According to DFT (r2SCAN), orthorhombic Sc₃RhGaAl₂Sn₂ [No. 38] has an energy above the convex hull of 51 meV/atom, a cohesive energy of the solid of 4.52 eV atom⁻¹, a DOS at E_F of 0.30 per eV per atom, a Sommerfeld constant without mass enhancement of 6.30 mJ/(mol K²), a D_calc of 5.70 g cm⁻³ and a formation enthalpy with spin-orbit coupling of -0.740 eV atom⁻¹.
According to PBEsol+DMFT, ScNb2O6 [P21/c] has a Sommerfeld coefficient γ of 13.392 mJ/(mol K²).
According to PBEsol+DMFT, tetragonal HfTiCoIn [No. 99] (+2% strain along [110], no Poisson relaxation) has a Sommerfeld coefficient γ of 14.004 mJ/(mol K²).
According to DFT (r2SCAN), orthorhombic Ba₂Pt₂Zn [No. 43] has an energy above the convex hull of 46 meV/atom, a cohesive energy of the solid of 4.14 eV atom⁻¹, a DOS at E_F of 0.42 per eV per atom, a Sommerfeld constant without mass enhancement of 4.95 mJ/(mol K²), a D_calc of 9.33 g cm⁻³ and a formation enthalpy with spin-orbit coupling of -0.717 eV atom⁻¹.
According to r2SCAN, harmonic, at constant volume, rhombohedral SrNiF₆ [No. 148] has a C_v (r2SCAN, harmonic, T = 298 K) of 160.0 J/(mol K).
At the DFT (r2SCAN) level, ZnIn5Ga4 [C2/m] shows an energy above the convex hull of 91 meV/atom, a cohesive energy of the solid of 2.39 eV atom⁻¹, a DOS at E_F of 0.38 per eV per atom, a Sommerfeld constant without mass enhancement of 9.1 mJ/(mol K²) and a D_calc of 6.88 g cm⁻³.
According to PBEsol+DMFT, the (100) surface of YNiZnSi2 [I-4m2] (7.8 Å film) has a Sommerfeld coefficient γ of 8.100 mJ/(mol K²).
According to DFT (r2SCAN), olivine-type Mg₂GeS₄ has a constant-volume heat capacity at 50 K of 28.0 J/(mol K), a constant-volume heat capacity at 100 K of 80.5 J/(mol K), a constant-volume heat capacity at 200 K of 135.8 J/(mol K), a constant-volume heat capacity at 298 K of 154.7 J/(mol K), a constant-volume heat capacity at 600 K of 169.4 J/(mol K) and a constant-volume heat capacity at 1000 K of 172.9 J/(mol K).
According to PBEsol+DMFT, Ni2PtPd [P4/mmm] has a Sommerfeld coefficient γ of 39.016 mJ/(mol K²).
At the DFT (r2SCAN) level, Pr5Si3 [I4/mcm] shows an energy above the convex hull of 0.0 meV/atom, a DOS at E_F of 0.61 per eV per atom, a Sommerfeld constant without mass enhancement of 11.52 mJ/(mol K²), a D_calc of 5.98 g cm⁻³ and a total magnetization excluding 4f moments of 0.95 μB per formula unit.
According to r2SCAN+rVV10, monoclinic CoTe₂I [No. 12] has an energy above the convex hull of 56 meV/atom, a cohesive energy of the solid of 2.99 eV atom⁻¹, a DOS at E_F of 0.62 per eV per atom, a Sommerfeld constant without mass enhancement of 5.88 mJ/(mol K²), a D_calc of 6.90 g cm⁻³ and a formation enthalpy with spin-orbit coupling of -0.130 eV atom⁻¹.
At the DFT (r2SCAN) level, trigonal Ti₃O [No. 163] shows a vibrational contribution to the entropy at 50 K of 2.4 J/(mol K), a vibrational contribution to the entropy at 100 K of 15.2 J/(mol K), a vibrational contribution to the entropy at 200 K of 51.2 J/(mol K), a vibrational contribution to the entropy at 298 K of 81.6 J/(mol K), a vibrational contribution to the entropy at 600 K of 145.2 J/(mol K) and a vibrational contribution to the entropy at 1000 K of 194.4 J/(mol K).